- tetragonal GaAg₂BO₄ (space group P4₂/mcm, No. 132): DFT (r2SCAN) magnetic moment 0.00 μB/formula unit
- orthorhombic Tl₅Ba₆ (space group Immm, No. 71): DFT (r2SCAN) magnetic moment 1.06 μB/formula unit
- monoclinic VCoF₈ (space group C2/c, No. 15): r²SCAN+U magnetic moment 0.00 μB/formula unit
- Fe3Sn2 (space group R-3m): TASK magnetic moment 7.47 μB/formula unit
- cubic Zn₂₃Gd₆Ge (space group Fm-3m, No. 225): PBE+U (remark: another spin order may be lower) magnetic moment 43.71 μB/formula unit
- cubic IrNi₄Te₄ (space group Fm-3m, No. 225): DFT (PBEsol) magnetic moment 0.00 μB/formula unit
- tetragonal Ni₅La₂P₅ (space group I4/mmm, No. 139): DFT (r2SCAN) magnetic moment 0.00 μB/formula unit
- monoclinic V₃ZnO₈ (space group C2/c, No. 15): r²SCAN+U magnetic moment 1.00 μB/formula unit
- monoclinic AlScMgO₄ (space group P2/m, No. 10): DFT (PBE) magnetic moment 0.00 μB/formula unit
- monoclinic Cr₅Lu₇O₁₈ (space group P2₁/m, No. 11): r²SCAN+U (remark: the magnetic order is undecided) magnetic moment 0.00 μB/formula unit
- monoclinic SnMn₂F₈ (space group C2/m, No. 12): r²SCAN+U magnetic moment 0.00 μB/formula unit
- tetragonal Al₄NiRh₅ (space group P4/mmm, No. 123): hybrid DFT (HSE06) magnetic moment 1.87 μB/formula unit
- tetragonal Fe₄LiB₄ (space group P4₂/n, No. 86): DFT (r2SCAN) magnetic moment 0.00 μB/formula unit
- orthorhombic Ba₂PbO₆S (space group Cmc2₁, No. 36): DFT (r2SCAN) magnetic moment 0.00 μB/formula unit
- L10 PdMn: v2-sregTM magnetic moment 0.00 μB/formula unit
- rhombohedral Al₃NiZr₂ (space group R-3m, No. 166): DFT (PBEsol) magnetic moment 0.00 μB/formula unit
- tetragonal Bi₂RhLa (space group P4/nmm, No. 129): r²SCAN+rVV10 (remark: the magnetic order is undecided) magnetic moment 0.43 μB/formula unit
- monoclinic Fe₂ZnBi₂O₇ (space group P2₁, No. 4): r²SCAN+rVV10 magnetic moment 0.00 μB/formula unit
- orthorhombic CuMn₂Ba₂O₅ (space group Cmmm, No. 65): DFT (r2SCAN) magnetic moment 0.00 μB/formula unit
- tetragonal Nb₃Zr₂Hf₂H (space group I-4m2, No. 119): DFT (r2SCAN) magnetic moment 0.00 μB/formula unit
- cubic RhTlCs₂F₆ (space group Fm-3m, No. 225): DFT (r2SCAN) magnetic moment 0.00 μB/formula unit
- trigonal V₃CsO₈ (space group P-3m1, No. 164): DFT (r2SCAN) magnetic moment 0.00 μB/formula unit
- orthorhombic PuSi (space group Pnma, No. 62): r²SCAN-L magnetic moment 5.71 μB/formula unit
- A15 Cr3Ga (space group Pm-3n): r²SCAN+D4 (remark: in its own antiferromagnetic order) magnetic moment 0.00 μB/formula unit